Task: estimate the r²SCAN result for Sc₄GaC₂Bi [P-6m2].
Answer: G 61.2 GPa, elastic modulus 152 GPa, Poisson coefficient 0.24, theoretical density 5.56 g cm⁻³, incompressibility K 96.4 GPa and universal elastic anisotropy index 0.14

Q: What does r2SCAN+U+rVV10 give for Rb2MnCl6 [Fm-3m]?
A: The G is 10.8 GPa, the elastic modulus is 27.3 GPa, the Poisson coefficient is 0.26, the theoretical density is 3.14 g cm⁻³, the incompressibility K is 19.3 GPa and the universal elastic anisotropy index is 0.46.

Q: What does r²SCAN give for TlCr5Se8 [C2/m]?
A: The G is 30.2 GPa, the elastic modulus is 76.1 GPa, the Poisson coefficient is 0.26, the theoretical density is 5.98 g cm⁻³, the incompressibility K is 51.4 GPa and the universal elastic anisotropy index is 0.44.

Q: What does r²SCAN give for Ti₂Ga₂O₇ [C2/c]?
A: The G is 42 GPa and the elastic modulus is 112 GPa.

Q: What does r²SCAN give for Sc₃GeTe₂ [C2/c]?
A: The G is 45.2 GPa, the elastic modulus is 112 GPa, the Poisson coefficient is 0.23, the theoretical density is 5.33 g cm⁻³, the incompressibility K is 69.7 GPa and the universal elastic anisotropy index is 0.52.

Q: What does r²SCAN give for Fe₂AsSe₃ [Pm]?
A: The G is 93 GPa and the elastic modulus is 221 GPa.

Q: What does r²SCAN give for Zn₃Ag [P6₃/mmc]?
A: The G is 43 GPa and the elastic modulus is 113 GPa.

Task: estimate the r²SCAN result for Pd₂Ti₃ [P4/mmm].
Answer: G 55 GPa and elastic modulus 148 GPa